DFT results

CaNiSiGe2 [I4mm]
functional: r2SCAN
cell volume: 173.6 Å³
number of formula units Z: 2

Y₂Ag₅Zn₅ [No. 47]
functional: r2SCAN
cell volume (12 atoms): 219.4 Å³
volume per atom: 18.28 Å³

Ce₄Ni₃Pt [No. 25]
functional: r2SCAN
cell volume (Z = 1): 173.6 Å³

Ti₃Ge [No. 82]
functional: LDA
cell volume (Z = 8): 503.7 Å³
volume per atom: 15.74 Å³

NaLaNb4O12 [P2]
functional: r2SCAN
cell volume: 482.0 Å³
number of formula units Z: 2

Sc₃Au₂Hg₃ [No. 189]
functional: r2SCAN
cell volume (8 atoms): 165.0 Å³

Sr₂SnSe₄ [No. 11]
functional: r2SCAN+rVV10
cell volume (14 atoms): 417.5 Å³
volume per atom: 29.82 Å³

ordered K₀.₂Na₀.₈Br [No. 166]
functional: r2SCAN
cell volume (hexagonal axes): 842.7 Å³
number of atoms in the cell: 30
volume per atom: 28.09 Å³